Calculated properties

According to r2SCAN, Y₂RhIr in Fm3̄m, #225 has a nearest-neighbour bond length d(Y–Ir) of 2.96 Å and a nearest-neighbour bond length d(Y–Rh) of 2.96 Å.
At the r2SCAN+rVV10 level, Rb2Ag2SiS4 in C2/c shows a nearest-neighbour bond length d(Si–S) of 2.14 Å, a nearest-neighbour bond length d(Ag–S) of 2.37 Å and a nearest-neighbour bond length d(Rb–S) of 3.32 Å.
At the r2SCAN level, TiPt₉In₂ in P4/mmm, #123 shows a Vzz(Ti) of -0.26 ×10²¹ V/m², a (Vxx − Vyy)/Vzz at the Ti site of 0.00, a size of the Ti NMR quadrupolar coupling CQ of 1.53 MHz, a highest NQR transition frequency for Ti of 0.328 MHz, a Vzz(In) of 1.38 ×10²¹ V/m² and a (Vxx − Vyy)/Vzz at the In site of 0.00.
At the r2SCAN+rVV10 level, body-centered cubic K(100) grown on orthorhombic Rh₂O₃(100) (remark: this method failed a lab check: work of separation) shows a work of interfacial separation of 1.66 J m⁻².
According to r2SCAN, Er₃Ni₁₃B₂ in P6/mmm, #191 has a bulk modulus of 176 GPa.
According to r2SCAN, K3NpO4(O2) in P21/c has an effective hole mass parallel to a of 1.0 m₀ and a hole effective mass along the b axis of 4.3 m₀.
According to HSE06 + SOC, n-type conduction in Na₂Cu₄S₃ in C2/m, #12 has a Seebeck coefficient (1e+18 cm⁻³ doping, 300 K) of -385 μV K⁻¹, a Seebeck coefficient (1e+19 cm⁻³ doping, 300 K) of -199 μV K⁻¹, a Seebeck coefficient (1e+20 cm⁻³ doping, 300 K) of -72 μV K⁻¹ and a Seebeck coefficient (1e+21 cm⁻³ doping, 300 K) of -31 μV K⁻¹.
At the r2SCAN level, LaAsS in Pnma, #62 shows an electron effective mass for density of states calculations of 1.1 m₀, an effective conduction band density of states (300 K) of 2.8e+19 per cm³, an energy separation to the next conduction band of 0.00 eV, a hole eff. mass of 0.48 m₀, a hole density-of-states effective mass of 1.3 m₀ and an effective density of states in the valence band at 300 K of 3.7e+19 per cm³.
According to r2SCAN, Ca₂La₃Sb₃O₁₄ in R3̄m, #166 has a calculated Eg^dir of 3.37 eV and a bandgap calculated with spin–orbit coupling (SOC) of 3.31 eV.
According to r2SCAN, Mn2RuSi in Pmm2 has a Bader partial charge averaged over Mn sites of 0.44 e, a Bader partial charge averaged over Ru sites of -0.87 e and a Bader partial charge averaged over Si sites of -0.01 e.
At the r2SCAN level, MgPtO₃ in R3c, #161 (remark: without LO-TO splitting) shows a maximum zone-center phonon frequency (no LO-TO splitting) of 643 cm⁻¹.
At the r2SCAN with HSE06 band edges level, Br on the O site in bixbyite In₂O₃ in Ia3̄, #206 (in the growth limit that most favours this defect) (remark: further charges may be stable) shows a formation energy with the Fermi level at midgap of 1.42 eV.